First-principles data

* AgKRbSeCl in No. 186: r2SCAN+rVV10 unit cell volume (Z = 2) 296.9 Å³, volume per atom 29.69 Å³
* Ag$_2$RbFrTe$_2$ in No. 164: AM05 unit cell volume (Z = 1) 217.2 Å³
* Cu$_3$TaTe$_4$ (copper tantalum telluride) in No. 215: DFT-r2SCAN unit cell volume (Z = 1) 211.8 Å³
* BiSbTe3 in R3m: DFT (LDA) unit cell volume (hexagonal axes) 483.7 Å³, number of formula units Z 3
* Li2SrO2 in P-3m1: r2SCAN+rVV10 unit cell volume (5 atoms) 59.20 Å³
* CuMnCa$_3$O$_5$ in No. 44: MS1 unit cell volume 251.0 Å³, number of formula units Z 2
* TiWS$_4$ in No. 8: rev-vdW-DF2 unit cell volume (Z = 2) 218.7 Å³
* Sn$_2$GeSiN$_4$ in No. 121: SCAN unit cell volume (16 atoms) 214.5 Å³
* InCl$_2$Br in No. 12: HSE06+D3 unit cell volume (Z = 4) 467.8 Å³
* TiO$_2$ (titanium dioxide) in No. 227: RPBE unit cell volume 605.8 Å³, number of formula units Z 8
* ZnHgSSe in No. 156: DFT-PBEsol unit cell volume (4 atoms) 95.14 Å³, volume per atom 23.78 Å³
* Sn$_7$Ge$_{24}$TcTe$_{32}$ in No. 160: r2SCAN+rVV10 unit cell volume (hexagonal axes, 192 atoms) 5414 Å³